Computed values

CdTiO3 (space group Pnma) by r2SCAN → average volume of cadmium atoms by Bader partitioning 13.3 Å3, average volume of titanium atoms by Bader partitioning 6.8 Å3, average volume of oxygen atoms by Bader partitioning 11.6 Å3
triclinic Gd3Lu5O12 (space group P1, No. 1) by r2SCAN → average volume of gadolinium atoms by Bader partitioning 15.0 Å3, average volume of lutetium atoms by Bader partitioning 12.4 Å3, average volume of oxygen atoms by Bader partitioning 15.4 Å3
Cs3BiCl6 (space group C2/c) by r2SCAN+rVV10 → average volume of cesium atoms by Bader partitioning 38.3 Å3, average volume of bismuth atoms by Bader partitioning 20.1 Å3, average volume of chlorine atoms by Bader partitioning 34.8 Å3
orthorhombic Ba8MgIn2 (space group Immm, No. 71) by r2SCAN → average volume of barium atoms by Bader partitioning 40.2 Å3, average volume of magnesium atoms by Bader partitioning 65.2 Å3, average volume of indium atoms by Bader partitioning 65.1 Å3
rhombohedral Cs8Ga11 (space group R-3c, No. 167) by r2SCAN → average volume of cesium atoms by Bader partitioning 45.2 Å3, average volume of gallium atoms by Bader partitioning 32.6 Å3
PbPa2Se6 (space group P-31m) by r2SCAN+rVV10 → average volume of lead atoms by Bader partitioning 26.7 Å3, average volume of protactinium atoms by Bader partitioning 20.1 Å3, average volume of selenium atoms by Bader partitioning 35.5 Å3
hexagonal Ca3AgIn3Sn2 (space group P-62m, No. 189) by r2SCAN → average volume of calcium atoms by Bader partitioning 15.3 Å3, average volume of silver atoms by Bader partitioning 26.8 Å3, average volume of indium atoms by Bader partitioning 28.4 Å3, average volume of tin atoms by Bader partitioning 38.9 Å3
orthorhombic La2NiAs (space group Cmcm, No. 63) by r2SCAN+rVV10 → average volume of lanthanum atoms by Bader partitioning 25.1 Å3, average volume of nickel atoms by Bader partitioning 24.4 Å3, average volume of arsenic atoms by Bader partitioning 34.4 Å3
BiCmCl6 (space group C2) by r2SCAN+rVV10 → average volume of bismuth atoms by Bader partitioning 20.2 Å3, average QTAIM atomic volume of Cm 19.3 Å3, average volume of chlorine atoms by Bader partitioning 33.9 Å3
Ba6Au5As (space group Immm) by r2SCAN → average volume of barium atoms by Bader partitioning 27.4 Å3, average volume of gold atoms by Bader partitioning 36.1 Å3, average volume of arsenic atoms by Bader partitioning 37.7 Å3
orthorhombic Mg5Rh6As (space group Immm, No. 71) by r2SCAN → average volume of magnesium atoms by Bader partitioning 5.1 Å3, average volume of rhodium atoms by Bader partitioning 22.2 Å3, average volume of arsenic atoms by Bader partitioning 14.6 Å3
rhombohedral Ba2PdGaAl6 (space group R-3m, No. 166) by r2SCAN → average volume of barium atoms by Bader partitioning 29.5 Å3, average volume of palladium atoms by Bader partitioning 38.7 Å3, average volume of gallium atoms by Bader partitioning 29.0 Å3, average volume of aluminum atoms by Bader partitioning 18.4 Å3
monoclinic Ti4Nb2C3P3 (space group C2/c, No. 15) by r2SCAN → average volume of titanium atoms by Bader partitioning 8.7 Å3, average volume of niobium atoms by Bader partitioning 12.0 Å3, average volume of carbon atoms by Bader partitioning 13.0 Å3, average volume of phosphorus atoms by Bader partitioning 19.1 Å3
triclinic C10H22Cl6Ga2Se2 (space group P-1, No. 2) by r2SCAN+rVV10 → average volume of gallium atoms by Bader partitioning 11.5 Å3, average volume of carbon atoms by Bader partitioning 9.1 Å3, average volume of hydrogen atoms by Bader partitioning 6.5 Å3, average volume of selenium atoms by Bader partitioning 25.3 Å3, average volume of chlorine atoms by Bader partitioning 33.5 Å3
NbMoAl6 (space group P4/mmm) by r2SCAN → average volume of niobium atoms by Bader partitioning 20.8 Å3, average volume of molybdenum atoms by Bader partitioning 26.0 Å3, average volume of aluminum atoms by Bader partitioning 12.7 Å3
monoclinic Sr3AuI3 (space group P21/m, No. 11) by r2SCAN+rVV10 → average volume of strontium atoms by Bader partitioning 21.2 Å3, average volume of gold atoms by Bader partitioning 47.2 Å3, average volume of iodine atoms by Bader partitioning 55.1 Å3
C8H6CdClN3O3S (space group P21) by r2SCAN+rVV10 → average volume of cadmium atoms by Bader partitioning 15.0 Å3, average volume of carbon atoms by Bader partitioning 10.6 Å3, average volume of oxygen atoms by Bader partitioning 16.8 Å3, average volume of nitrogen atoms by Bader partitioning 12.6 Å3, average volume of hydrogen atoms by Bader partitioning 5.5 Å3, average volume of sulfur atoms by Bader partitioning 5.1 Å3
trigonal Sc3AgAu2 (space group P-3m1, No. 164) by r2SCAN → average volume of scandium atoms by Bader partitioning 11.3 Å3, average volume of silver atoms by Bader partitioning 24.6 Å3, average volume of gold atoms by Bader partitioning 29.3 Å3
orthorhombic SrRhZn4 (space group Pmma, No. 51) by r2SCAN → average volume of strontium atoms by Bader partitioning 20.3 Å3, average volume of rhodium atoms by Bader partitioning 21.2 Å3, average volume of zinc atoms by Bader partitioning 18.6 Å3
Ti2InSb3 (space group P-4m2) by r2SCAN → average volume of titanium atoms by Bader partitioning 12.3 Å3, average volume of indium atoms by Bader partitioning 20.8 Å3, average volume of antimony atoms by Bader partitioning 28.7 Å3
tetragonal Sc3PdAl12 (space group P4/mmm, No. 123) by r2SCAN → average volume of scandium atoms by Bader partitioning 11.5 Å3, average volume of palladium atoms by Bader partitioning 23.4 Å3, average volume of aluminum atoms by Bader partitioning 17.3 Å3
monoclinic La2Ir2Cu (space group C2/c, No. 15) by r2SCAN → average volume of lanthanum atoms by Bader partitioning 21.3 Å3, average volume of iridium atoms by Bader partitioning 24.1 Å3, average volume of copper atoms by Bader partitioning 17.0 Å3
orthorhombic Ca4Ni (space group Ibam, No. 72) by r2SCAN → average volume of calcium atoms by Bader partitioning 27.7 Å3, average volume of nickel atoms by Bader partitioning 57.9 Å3
SrCa3Ni (space group Pmn21) by r2SCAN+rVV10 → average volume of strontium atoms by Bader partitioning 31.7 Å3, average volume of calcium atoms by Bader partitioning 30.2 Å3, average volume of nickel atoms by Bader partitioning 61.1 Å3